Simulation summary

## K2GaCl4F [P4/mmm]
r2SCAN+rVV10 results
energy above hull: 10 meV/atom
cohesive energy: 3.52 eV/atom
density: 2.61 g/cm³

## orthorhombic lithium hexafluoroferrate(III)
r2SCAN+U results
energy above hull: 0.0 meV/atom
density: 3.15 g/cm³

## brannerite PuTi2O6
r2SCAN+U results
energy above hull: 2 meV/atom
density: 6.48 g/cm³

## CuMg5Cl12 [C2/m]
r2SCAN+rVV10 results
energy above hull: 15 meV/atom
cohesive energy: 3.59 eV/atom
density: 2.58 g/cm³

## RbCuInF6 [Imma]
r²SCAN results
energy above hull: 37 meV/atom
cohesive energy: 3.91 eV/atom
density: 4.12 g/cm³

## Cs2TlAsBr6 [Fm-3m]
r2SCAN+rVV10 results
energy above hull: 34 meV/atom
cohesive energy: 2.82 eV/atom
density: 4.64 g/cm³
formation energy with spin-orbit coupling: -1.215 eV/atom

## Na2PrHoS4 [P2/m]
r²SCAN results
remark: 4f levels left out
energy above hull: 11 meV/atom
density: 4.21 g/cm³

## MgHg4S5 [P3m1]
r2SCAN+rVV10 results
energy above hull: 52 meV/atom
cohesive energy: 2.50 eV/atom
density: 6.56 g/cm³
formation energy with spin-orbit coupling: -0.491 eV/atom

## MnIBr [P21/c]
r2SCAN+U+rVV10 results
energy above hull: 8 meV/atom
density: 4.70 g/cm³
formation energy with spin-orbit coupling: -1.034 eV/atom

## Na2NiSe2 [Cmc21]
r²SCAN results
energy above hull: 19 meV/atom
cohesive energy: 3.25 eV/atom
density: 4.11 g/cm³

## LiCo(SeO4)2 [C2/m]
r2SCAN+U results
energy above hull: 31 meV/atom
density: 4.09 g/cm³

## SrTe3O8 [P42/m]
r²SCAN results
energy above hull: 0.0 meV/atom
cohesive energy: 4.15 eV/atom
density: 6.21 g/cm³
formation energy with spin-orbit coupling: -1.518 eV/atom

## Cs4Au2BiSb [Amm2]
r2SCAN+rVV10 results
energy above hull: 0.0 meV/atom
cohesive energy: 2.59 eV/atom
density: 6.28 g/cm³
formation energy with spin-orbit coupling: -0.563 eV/atom

## ZnPtF6 [R-3]
r²SCAN results
energy above hull: 0.0 meV/atom
cohesive energy: 3.51 eV/atom
density: 6.32 g/cm³
formation energy with spin-orbit coupling: -1.976 eV/atom
experimental value: density = 6.31 g/cm³ (LiSbF6 type, powder)

## LiSrGdSe3 [C2/m]
r2SCAN+rVV10 results
energy above hull: 10 meV/atom
cohesive energy: 4.73 eV/atom
density: 5.29 g/cm³

## Cs2NaAcI6 [Fm-3m]
r2SCAN+rVV10 results
energy above hull: 69 meV/atom
cohesive energy: 3.23 eV/atom
density: 4.31 g/cm³
formation energy with spin-orbit coupling: -1.694 eV/atom

## V4O5F7 [P1]
r2SCAN+U results
energy above hull: 14 meV/atom
density: 3.47 g/cm³

## Ni2Sc2O7 [Fd-3m]
r2SCAN+U results
energy above hull: 43 meV/atom
density: 5.02 g/cm³

## Pr2USe5 [Pnma]
r2SCAN+rVV10 results
remark: 4f levels left out
energy above hull: 0.0 meV/atom
density: 7.32 g/cm³
net moment without 4f moments: 0.00 μB per formula unit
formation energy with spin-orbit coupling: -1.977 eV/atom

## C10H10Cl2N6O2Zn [P21/m]
r2SCAN+rVV10 results
energy above hull: 194 meV/atom
cohesive energy: 4.80 eV/atom
density: 1.93 g/cm³

## CaV2(PO4)2 [C2/c]
r2SCAN+U results
energy above hull: 36 meV/atom
density: 3.45 g/cm³

## Hg3HfSe2Cl6 [P21/c]
r2SCAN+rVV10 results
energy above hull: 0.0 meV/atom
cohesive energy: 3.13 eV/atom
density: 5.94 g/cm³
formation energy with spin-orbit coupling: -1.281 eV/atom
experimental value: Hg3HfSe2Cl6 (monoclinic): density = 5.88 g/cm³ (calculated from X-ray cell)

## Co(CH4N2S)2(SCN)2 [P-1]
r2SCAN+rVV10 results
energy above hull: 109 meV/atom
cohesive energy: 4.31 eV/atom
density: 2.01 g/cm³

## TlMg2In2Cl7 [C2/m]
r2SCAN+rVV10 results
energy above hull: 29 meV/atom
cohesive energy: 3.34 eV/atom
density: 3.90 g/cm³
formation energy with spin-orbit coupling: -1.618 eV/atom